Calculated properties

When AgFe(CO3)2 (R-3) is calculated with r2SCAN+U, the energy separation to the next valence band of the same spin is 0.00 eV.
When ThPaN3 (Pnma) is calculated with r2SCAN shifted to the HSE06 gap, the index of refraction for a-polarized light (589 nm) is 2.93, the index of refraction along b at a wavelength of 589 nm is 2.86 and the refractive index along the c axis at 589 nm is 2.99.
We ran r2SCAN, against HSE06's band edges on tellurium-site iodine in Si4Te5Se3 (I-4) and found that its donor ionization energy is 1.65 eV, its defect acceptor level above the valence band edge is 1.46 eV and its deepest defect level measured from the nearest band edge is 1.03 eV.
When AuTeO4 (C2/m) is calculated with r²SCAN, the average partial charge on gold by Bader partitioning is 0.97 e, the average partial charge on tellurium by Bader partitioning is 3.39 e and the average partial charge on oxygen by Bader partitioning is -1.09 e.
We ran GGA-PBEsol on Ba3RhC3N3 (P63/m) and found that its hole conductivity effective mass (directional harmonic mean) is 1.297 m0.
When Ni9CuSn2 (P4/mmm) is calculated with r²SCAN, the shear modulus μ is 77.2 GPa, the tensile modulus is 204 GPa, the lateral contraction ratio ν is 0.32, the theoretical density is 9.59 g/cm3, the bulk modulus (K) is 190 GPa and the A^U is 0.93.
When Si6GeCSn4 (C2) is calculated with HSE, the atomic volume is 23 A^3/atom.
When the (221) surface of Sr3ZnO4 (Cmmm) (ending in O over 2 Sr, from the bulk band edges) is calculated with r²SCAN, the VBM depth below vacuum is 3.8 eV.
When Hf2ZrN4 (I-42d) is calculated with r²SCAN, the atomic volume is 11 A^3/atom.
We ran r2SCAN+rVV10 on Ga2O3(100) [C2/m] covered by La4Ti3O12(01-12) [R-3] and found that its work of separation is 0.99 J/m², its d_min (film–substrate) is 2.02 Å and its potential step due to the interface dipole is -2.13 eV.
When NiGeS (Pmn21) is calculated with Boltzmann equation in r2SCAN+rVV10 (remark: without scattering by electrons; metallic, and in good metals electrons carry most of the heat; the lattice part leaves out scattering by electrons, so may be too high), the ratio of largest to smallest principal lattice thermal conductivity at room temperature from the phonon Boltzmann equation at the r²SCAN level is 1.12, the lattice thermal conductivity along the least conductive direction at room temperature (BTE, r2SCAN) is 21.43 W m-1 K-1 and the r2SCAN BTE lattice thermal conductivity at room temperature, averaged over x, y and z is 22.52 W m-1 K-1.
We ran r²SCAN on La2Pt2Al (C2/c) and found that its Drude plasma energy ħΩ_p is 2.63 eV, its RMS Fermi velocity is 3.12 ×10⁵ m/s, its ρλ is 23.3 ×10⁻¹⁶ Ω m², its smallest intraband plasma frequency is 2.41 eV, its ħω_p (max) is 2.98 eV and its ρ_0λ along the best axis is 19.4 ×10⁻¹⁶ Ω m².